olivine-type Cd2GeO4(301) by DFT-r2SCAN → surface energy 0.87 J/m²
CaZnBi2 (#139) by r2SCAN+rVV10 → volume 27.1 Å³ per atom
NbVSn4 (I4/mcm) by DFT-r2SCAN → states at Fermi level with spin-orbit coupling 0.41 per eV per atom
MgNi2P (#62) by DFT-r2SCAN → bulk modulus 149 GPa
ZnP3O9 (#9) by DFT-r2SCAN → rms displacement at 298 K (O, a) 0.115 Å, rms displacement at 298 K (O, b) 0.121 Å, rms displacement at 298 K (O, c) 0.116 Å
CaCoRuSi2 (#119) by DFT-r2SCAN → shear modulus 76.0 GPa, Young's modulus 189 GPa, Poisson ratio 0.24, density 5.35 g/cm³, hydrostatic bulk modulus 119 GPa, universal anisotropy index 0.32
Na4GaBr5 (#12) by r2SCAN+rVV10 shifted to the HSE06 gap → refractive index at long wavelengths 1.85, electronic permittivity 3.41, refractive index at 589 nm 1.90, birefringence at long wavelengths 0.015, birefringence at 589 nm 0.017, Abbe number 21
Sn(OH)I (#11) by rev-vdW-DF2 → formation energy -0.90 eV per atom
Ag6Cu3F14 (P3) by DFT-HSE06 → calculated band gap 0.00 eV
Rb4AuI2Cl (#2) by DFT-PBEsol → formation energy -1.32 eV per atom
TiNb2Ir (Ama2) by DFT-r2SCAN → elastic constant (C44) 131 GPa, elastic constant (C55) 75.8 GPa, elastic constant (C66) 75.1 GPa
In2Ga2AlAs4P (Cm) by DFT-r2SCAN (remark: doubtful) → mean electronic relative permittivity 10.68, long-wavelength refractive index (mean over directions) 3.269
MnMg3Se4 (#111) by DFT-PBEsol → formation energy -0.97 eV per atom
AgCuGeSe3 (#9), negative charge carriers (e⁻) by HSE06 with spin–orbit coupling → highest power factor over relaxation time (with a coefficient of at least 100 microvolt per K, 300 K) 1.0 ×10¹⁰ W/(m K² s), highest power factor over relaxation time (with a coefficient of at least 100 microvolt per K, 600 K) 3.0 ×10¹⁰ W/(m K² s)
Mg3ZnTe4 (P-43m), holes by r2SCAN with spin–orbit coupling → Seebeck coefficient at 300 K (doping 1e+18 per cm³) 529 μV/K, Seebeck coefficient at 300 K (doping 1e+19 per cm³) 333 μV/K, Seebeck coefficient at 300 K (doping 1e+20 per cm³) 153 μV/K, Seebeck coefficient at 300 K (doping 1e+21 per cm³) 46 μV/K
CdZnSe2 (P3m1), F on Se's site, site 1b at 1/3 2/3 0.85 by r2SCAN+rVV10 with HSE06 band edges → zero phonon line (hole capture at charge -1) 1.06 eV, relaxation energy (hole capture at charge -1) 0.52 eV, mean phonon energy (hole capture at charge -1) 21 meV, lower bound on the Huang Rhys factor (hole capture at charge -1) 24.9, classical barrier to nonradiative capture (hole capture at charge -1) 0.14 eV, emission peak if radiative (hole capture at charge -1) 0.55 eV
Pm-3m FeNi3(111)/P6/mmm YGa2(0001) interface by r2SCAN+rVV10 → work of separation 3.45 J/m², shortest distance across 2.50 Å, contact potential 0.848 eV
RbCaCO3F (#187) by DFT-PBEsol → shear modulus (Hill average) 27.09 GPa, Young's modulus (Hill average) 69.98 GPa, elastic constant C11 96.91 GPa, elastic constant C12 33.74 GPa, elastic constant C13 34.04 GPa
Lu3Ti on amorphous SiO2 by DFT-r2SCAN (remark: a learned potential made the glass) → effective work function 3.379 eV, work function of the parted electrode 2.950 eV
FePd6Cu2 (#12) by DFT-r2SCAN → magnetisation 0.46 T, spin polarisation at Fermi level -42 %
TbNi2Ge2 (#139) by DFT-r2SCAN → field gradient Vzz (Ni) 0.61 ×10²¹ V/m², field gradient's asymmetry (Ni) 0.00, quadrupole coupling size (Ni) 2.38 MHz, highest NQR line (Ni) 1.19 MHz, field gradient Vzz (Ge) 7.85 ×10²¹ V/m², field gradient's asymmetry (Ge) 0.00
C8H34Al2N6O16P4 (#2) by r2SCAN+rVV10 → volume 8.6 Å³ per atom
CsRbCa2As2 (P4mm) by r2SCAN+rVV10 → hole mass (in the ab plane) 3.2 m_e, hole mass (along c) 0.60 m_e
MoAl12 (#204) by DFT-r2SCAN → mean phonon frequency (Mo) 208 cm-1, mean phonon frequency (Al) 240 cm-1